{"compound": "Ni7Si (nickel silicide)", "space_group": "Fm-3m, cubic", "system": "(111) face", "method": "RPBE", "C adsorption energy (RPBE) [eV]": 2.33}
{"compound": "Y5Rh2Ga intermetallic", "space_group": "I4/mcm, tetragonal", "method": "DFT (r2SCAN)", "N(E_F) [per eV per atom]": 0.83}
{"compound": "BaAu12 intermetallic", "space_group": "I4/mmm, tetragonal", "method": "DFT (r2SCAN)", "intraband plasma frequency [eV]": 4.78, "root-mean-square Fermi velocity [×10⁵ m/s]": 8.55, "bulk resistivity × electron mean free path [×10⁻¹⁶ Ω m²]": 19.6, "plasma frequency along the direction where it is lowest [eV]": 4.47, "ħω_p (max) [eV]": 4.93, "best-axis ρλ [×10⁻¹⁶ Ω m²]": 19.2}
{"compound": "Ba2YFeO5 (barium yttrium iron oxide)", "space_group": "P21/c, monoclinic", "method": "r²SCAN+U", "net spin moment [μB/atom]": 0.00}
{"compound": "MgZnSe2", "space_group": "P-4m2", "method": "hybrid DFT (HSE06)", "calculated band-gap energy [eV]": 2.89}
{"compound": "Ba2P2Se6", "space_group": "P21/c", "method": "r²SCAN+rVV10", "Ba-projected mean phonon frequency [cm⁻¹]": 78, "P-projected mean phonon frequency [cm⁻¹]": 386, "Se-projected mean phonon frequency [cm⁻¹]": 131}
{"compound": "ErPaMoO6 (erbium protactinium molybdenum oxide)", "space_group": "P42nm, tetragonal", "method": "DFT (r2SCAN)", "mean atomic volume [Å3/atom]": 13.7}
{"compound": "La3CuSnSe7", "space_group": "P63", "system": "Zr on La's site, in the growth that favours it most", "method": "r²SCAN+rVV10 with HSE06 band edges", "formation energy (charge +1, Fermi level at VBM) [eV]": 0.16, "formation energy (charge 0, Fermi level at VBM) [eV]": 1.81, "formation energy (charge -1, Fermi level at VBM) [eV]": 3.53}
{"compound": "KAsO2", "space_group": "Cc", "method": "hybrid DFT (HSE06)", "calculated minimum direct energy gap [eV]": 4.57}
{"compound": "WMoS3Se", "system": "sheet, +1% uniaxial strain in its plane, at right angles to a shortest lattice vector", "method": "PET-OMat-S (machine-learned potential)", "lowest Γ-point phonon frequency excluding acoustic modes (imaginary reported as negative) [cm⁻¹]": 121.2}
{"compound": "TaNiB (tantalum nickel boride)", "space_group": "P21/m, monoclinic", "method": "DFT (r2SCAN)", "imaginary part of the dielectric constant due to interband transitions at 3 eV": 19, "imaginary part of the dielectric constant due to interband transitions at 5 eV": 10}
{"compound": "Sn2MoO4 (tin molybdenum oxide)", "space_group": "P4/nmm, tetragonal", "method": "r²SCAN+rVV10", "mean atomic volume [Å3/atom]": 15.1}
{"compound": "ZrTiPd4", "space_group": "Cmcm", "method": "DFT (r2SCAN)", "N(E_F) [per eV per atom]": 0.69}
{"compound": "double perovskite La2NiTiO6", "system": "at T = 600 K", "method": "r²SCAN+U", "frequency at which the normalised accumulated lattice thermal conductivity reaches 50% [cm⁻¹]": 53, "frequency at which the normalised accumulated lattice thermal conductivity reaches 90% [cm⁻¹]": 196}
{"compound": "Ag12Bi3Sn intermetallic", "space_group": "P4/mmm, tetragonal", "method": "DFT (r2SCAN)", "volumetric mass density [g/cm3]": 10.57, "average distance from each atom to its closest neighbor [Å]": 3.015, "⟨d⟩ from the Bi site to its 12 NNs [Å]": 3.068}
{"compound": "ErNiAl4", "space_group": "Cmcm", "method": "DFT (r2SCAN)", "Ni–Al nearest-neighbor distance [Å]": 2.30, "Al–Al nearest-neighbor distance [Å]": 2.59, "Er–Al nearest-neighbor distance [Å]": 2.97}